We ran r²SCAN+rVV10 on Ag2SnCl4 (I41/amd) and found that its band centre from the valence band top (filled shells, Cl 3p) is -3.00 eV.

We ran r²SCAN+rVV10 on Pb2CdCl6 (Pnnm) and found that its band centre from the valence band top (filled shells, Cl 3p) is -2.00 eV.

We ran r2SCAN on Cu$_{6}$MnSe$_{8}$Ta (F$\bar{4}$3m) and found that its band centre from the valence band top (filled shells, Se 4p) is -3.37 eV.

When La$_{2}$LiMnSe$_{5}$ (Cmc2$_{1}$) is calculated with r2SCAN, the band centre from the valence band top (filled shells, Se 4p) is -2.34 eV.

When Br$_{7}$Pb$_{3}$Rb (C2/m) is calculated with r²SCAN+rVV10, the band centre from the valence band top (filled shells, Br 4p) is -1.59 eV.

When RbKSiSeS2 (C2/m) is calculated with r²SCAN+rVV10, the band centre from the valence band top (filled shells, Se 4p) is -1.13 eV, the electrons per atom (filled shells, S 3p) is 4.9 and the band centre from the valence band top (filled shells, S 3p) is -2.20 eV.

We ran r²SCAN+rVV10 on P$_{2}$PdRb$_{4}$Se$_{8}$ (P$\bar{1}$) and found that its band centre from the valence band top (filled shells, Se 4p) is -2.04 eV.

When BaCuS$_{3}$Y (Cmcm) is calculated with r2SCAN, the band centre from the valence band top (filled shells, S 3p) is -2.82 eV.